Simulation summary

We ran r²SCAN on ThBe13 in Fm-3c and found that its absorption length at 30.4 nm (TDDFT) is 102.5 nm, its absorption length at 58.4 nm (TDDFT) is 19.5 nm, its R(30.4 nm) from TDDFT is 0.50 % and its R(58.4 nm) from TDDFT is 9.2 %. When Li2CS3 in C2/c is calculated with DFT-LDA, the absorption length at 30.4 nm (TDDFT) is 196.0 nm, the absorption length at 58.4 nm (TDDFT) is 19.4 nm, the R(30.4 nm) from TDDFT is 0.15 %, the R(58.4 nm) from TDDFT is 5.5 % and the optical penetration depth at 30.4 nm divided by that at 58.4 nm is 10.1. We ran DFT-LDA on LiMgSBr in P4/nmm and found that its absorption length at 30.4 nm (TDDFT) is 225.0 nm, its absorption length at 58.4 nm (TDDFT) is 20.4 nm, its R(30.4 nm) from TDDFT is 0.19 %, its R(58.4 nm) from TDDFT is 5.8 % and its optical penetration depth at 30.4 nm divided by that at 58.4 nm is 11.0. We ran DFT-LDA on CrBe4C3 in R-3m and found that its absorption length at 30.4 nm (TDDFT) is 37.6 nm, its absorption length at 58.4 nm (TDDFT) is 8.3 nm, its R(30.4 nm) from TDDFT is 0.85 % and its R(58.4 nm) from TDDFT is 30.2 %. When Eu2Os3B5 in C2 is calculated with DFT-LDA, the absorption length at 30.4 nm (TDDFT) is 20.9 nm, the absorption length at 58.4 nm (TDDFT) is 9.0 nm, the R(30.4 nm) from TDDFT is 1.25 % and the R(58.4 nm) from TDDFT is 8.5 %. When Cs2ThCl6 in P-3m1 is calculated with DFT-LDA, the absorption length at 30.4 nm (TDDFT) is 90.4 nm, the absorption length at 58.4 nm (TDDFT) is 12.3 nm, the R(30.4 nm) from TDDFT is 0.48 %, the R(58.4 nm) from TDDFT is 6.7 % and the optical penetration depth at 30.4 nm divided by that at 58.4 nm is 7.4.